DFT results

Th3P4-type U3Sb4 by r2SCAN+rVV10 => nearest neighbours (U–Sb) 3.14 Å
LaScS2 (No. 166) by DFT (r2SCAN) => nearest neighbours (Sc–S) 2.63 Å, nearest neighbours (La–S) 2.93 Å
Sc2Zr4In3C3 (No. 15) by DFT (r2SCAN) => nearest neighbours (Zr–C) 2.28 Å, nearest neighbours (Sc–C) 2.32 Å, nearest neighbours (Zr–In) 3.18 Å
La3ScS6 (No. 11) by r2SCAN+rVV10 => nearest neighbours (Sc–S) 2.53 Å, nearest neighbours (La–S) 2.70 Å
ordered Ni3Ge0.25Si0.75 (No. 123) by DFT (r2SCAN) => nearest neighbours (Ni–Ni) 2.44 Å, nearest neighbours (Ni–Si) 2.44 Å, nearest neighbours (Ni–Ge) 2.46 Å
Ce2PaNp3P6 (C2/m) by DFT (r2SCAN) => nearest neighbours (Pa–P) 2.83 Å, nearest neighbours (Np–P) 2.86 Å, nearest neighbours (Ce–P) 2.92 Å
C14H16N2O3S (Pc) by r2SCAN+rVV10 => nearest neighbours (H–N) 1.02 Å, nearest neighbours (C–H) 1.08 Å, nearest neighbours (C–O) 1.22 Å, nearest neighbours (C–N) 1.29 Å, nearest neighbours (C–C) 1.35 Å, nearest neighbours (C–S) 1.70 Å
TaNiPd2 (No. 59) by DFT (r2SCAN) => nearest neighbours (Ta–Ni) 2.64 Å, nearest neighbours (Ta–Pd) 2.66 Å
Rb2AgPbCl6 (No. 14) by r2SCAN+rVV10 => nearest neighbours (Ag–Cl) 2.59 Å, nearest neighbours (Pb–Cl) 2.72 Å, nearest neighbours (Rb–Cl) 3.34 Å
Na3Cu(AsO4)(CO3) (P21/m) by r2SCAN+U => nearest neighbours (C–O) 1.27 Å, nearest neighbours (As–O) 1.66 Å, nearest neighbours (Cu–O) 1.96 Å, nearest neighbours (Na–O) 2.23 Å
Si(PO4)(OH) (No. 15) by DFT (r2SCAN) => nearest neighbours (H–O) 0.97 Å, nearest neighbours (P–O) 1.52 Å, nearest neighbours (Si–O) 1.73 Å
Ba2CaCeGd2Cu2Ti2O14 (No. 99) by r2SCAN+U => nearest neighbours (Ti–O) 1.85 Å, nearest neighbours (Cu–O) 1.95 Å, nearest neighbours (Gd–O) 2.10 Å, nearest neighbours (Ce–O) 2.26 Å, nearest neighbours (Ca–O) 2.31 Å, nearest neighbours (Ba–O) 2.77 Å